Ta2NbRh3 in Pmma, No. 51 by r²SCAN => net moment 0.00 μB/formula unit
rock-salt cobalt(II) oxide in Fm-3m, No. 225 by vdW-DF-cx (remark: in its own antiferromagnetic order) => net moment 0.00 μB/formula unit
Li2SrCaF6 in R3 by HSE06 => net moment 0.00 μB/formula unit
Rb16K7MgRh8Cl48 in Cm, No. 8 by HSEsol (remark: the magnetic order is undecided) => net moment 1.00 μB/formula unit
TiCo7 in Fm-3m by r²SCAN (remark: doubtful) => net moment 10.51 μB/formula unit
CrVMoN3 in P3m1, No. 156 by r²SCAN (remark: another spin order may be lower) => net moment 3.58 μB/formula unit
MgZr2SnO6 in Pc, No. 7 by r2SCAN+rVV10 => net moment 0.00 μB/formula unit
Yb2(CN2)3 in R-3c, No. 167 by r²SCAN => net moment 2.00 μB/formula unit
Ru2Co3AgAl6 in P-3m1, No. 164 by GGA-PBEsol (remark: another spin order may be lower) => net moment 0.98 μB/formula unit
ThMgTl in P-62m by r²SCAN => net moment 0.83 μB/formula unit
Sr2HfRuO6 in C2/m, No. 12 by LDA (remark: another spin order may be lower) => net moment 1.99 μB/formula unit
DyNiGa5 in P4/mmm, No. 123 by r²SCAN (remark: 4f moments left out) => net moment 0.00 μB/formula unit